DFT results

Formula, Space group, Method, Remark, Result
ScY2LaSe6, "R3, no. 146", r2SCAN+rVV10 and r2SCAN, signs depend on the cell's orientation, piezoelectric coefficient d11 -4.5 pC/N; piezoelectric coefficient d14 -0.5 pC/N; piezoelectric coefficient d15 2.5 pC/N; piezoelectric coefficient d22 -0.9 pC/N; piezoelectric coefficient d31 -0.4 pC/N; piezoelectric coefficient d33 3.1 pC/N
BaAg2SnSeS3, P1, r2SCAN+rVV10 and r2SCAN, signs depend on the cell's orientation, piezoelectric coefficient d11 5.4 pC/N; piezoelectric coefficient d12 -2.6 pC/N; piezoelectric coefficient d13 -1.0 pC/N; piezoelectric coefficient d14 -0.4 pC/N; piezoelectric coefficient d15 1.8 pC/N; piezoelectric coefficient d16 -1.3 pC/N
MoNb2O8, "P1, no. 1", r2SCAN, signs depend on the cell's orientation, piezoelectric coefficient d31 -0.3 pC/N; piezoelectric coefficient d32 -0.3 pC/N; piezoelectric coefficient d33 0.4 pC/N; piezoelectric coefficient d34 3.3 pC/N; piezoelectric coefficient d35 1.4 pC/N; piezoelectric coefficient d36 0.2 pC/N
half-Heusler SnAuHo, -, r2SCAN, signs depend on the cell's orientation, piezoelectric coefficient d14 7.3 pC/N
Ge(BF4)2, C2, r2SCAN+rVV10 and r2SCAN, signs depend on the cell's orientation, piezoelectric coefficient d34 36.9 pC/N; piezoelectric coefficient d36 -4.8 pC/N
CdAg2SiSe2S2, "C2, no. 5", r2SCAN, signs depend on the cell's orientation, piezoelectric coefficient d14 -6.8 pC/N; piezoelectric coefficient d16 9.6 pC/N; piezoelectric coefficient d21 5.6 pC/N; piezoelectric coefficient d22 0.2 pC/N; piezoelectric coefficient d23 -6.1 pC/N; piezoelectric coefficient d25 -8.4 pC/N
CsCaN3O6, "R3, no. 146", r2SCAN, signs depend on the cell's orientation, piezoelectric coefficient d11 -2.0 pC/N; piezoelectric coefficient d14 0.0 pC/N; piezoelectric coefficient d15 -2.2 pC/N; piezoelectric coefficient d22 0.8 pC/N; piezoelectric coefficient d31 -0.7 pC/N; piezoelectric coefficient d33 1.0 pC/N
ordered BeSn0.5Ge0.5As2, "I-4, no. 82", r2SCAN, signs depend on the cell's orientation, piezoelectric coefficient d14 -1.7 pC/N; piezoelectric coefficient d15 -0.1 pC/N; piezoelectric coefficient d31 -0.1 pC/N; piezoelectric coefficient d36 -1.8 pC/N
TiNbP3O12, "R3c, no. 161", r2SCAN, signs depend on the cell's orientation, piezoelectric coefficient d15 0.5 pC/N; piezoelectric coefficient d22 0.3 pC/N; piezoelectric coefficient d31 0.3 pC/N; piezoelectric coefficient d33 -2.3 pC/N
Zn3CaF8, "Cm, no. 8", r2SCAN, signs depend on the cell's orientation, piezoelectric coefficient d11 -4.3 pC/N; piezoelectric coefficient d12 1.3 pC/N; piezoelectric coefficient d13 -1.2 pC/N; piezoelectric coefficient d15 3.2 pC/N; piezoelectric coefficient d24 -4.6 pC/N; piezoelectric coefficient d26 1.6 pC/N
Mg4SiS6, "Cc, no. 9", r2SCAN, signs depend on the cell's orientation, piezoelectric coefficient d31 -4.4 pC/N; piezoelectric coefficient d32 -4.9 pC/N; piezoelectric coefficient d33 6.2 pC/N; piezoelectric coefficient d35 0.6 pC/N